Calculated properties

compound; space group; system; functional; conduction band minimum below the vacuum level [eV]; measured
(0 0 1)-oriented Sr2YbTaO6 surface; P21/c, #14; outermost layer 2 O, subsurface YbTa, from the bulk band edges; r2SCAN meta-GGA; 4.31; -
(0 1 0)-oriented CuZnGaSe3 surface; Cm, #8; 7.9 Å slab; GGA-PBEsol; 3.90; -
SrBi2Ta2O9 (SBT); Aea2, #41; (0 1 0) facet, outermost layer 2 O, subsurface Ta, from the bulk band edges; r2SCAN meta-GGA; 4.18; SrBi2Ta2O9 (Cmc21): surface electron affinity 3.4 eV (film, XPS)
(11-20)-oriented ScInSe2 surface; R3m, #160; 9.6 Å slab; HISS+SOC; 3.64; -